Within PBE, Bi1 Li1 O2 (R-3m) is found to have a conventional cell volume (hexagonal axes) of 165.3 Å³ and a number of atoms in the cell of 12.
Within PET-OMAD-S (machine-learned potential), Au1 Ca1 In1 (Pnma) is found to have a volume of the conventional unit cell of 279.0 Å³ and a number of formula units Z of 4.
Br6 Ca1 In1 Pb1 Tl1 (R3) was studied in PBEsol, where its cell volume V (hexagonal axes) equals 1066 Å³ and its number of formula units Z equals 3.
Al1 N1 Ti2 (P6₃/mmc) was studied in RPBE, where its unit cell volume (Z = 2) equals 108.0 Å³.
Within r²SCAN, stannite-type Cu₂ZnSnS₄ is found to have a volume of the unit cell (Z = 2) of 317.0 Å³ and a volume per atom of 19.81 Å³.
1T-CrSe₂ was studied in rVV10, where its conventional cell volume (3 atoms) equals 62.60 Å³.
Cd1 S1 (P6₃mc) was studied in vdW-DF-C09, where its volume of the unit cell equals 200.5 Å³ and its number of formula units Z equals 4.
N3 Ta1 Zr2 (C2/m) was studied in HSE06, where its unit cell volume (Z = 2) equals 136.3 Å³.
Within MACE-MPA-0 (machine-learned potential), ordered In₀.₈Al₀.₂P (R3m) is found to have a volume of the conventional unit cell (hexagonal axes) of 761.8 Å³ and a number of atoms in the cell of 30.
Al1 Ir1 Ru1 Ti1 (F-43m) was studied in r²SCAN, where its cell volume (16 atoms) equals 222.6 Å³.
Cu1 In3 S2 Sb2 (P-4m2) was studied in TM, where its cell volume V (Z = 1) equals 215.9 Å³.
Ag (Im-3m) was studied in LDA, where its volume of the unit cell (2 atoms) equals 32.30 Å³ and its volume per atom equals 16.15 Å³.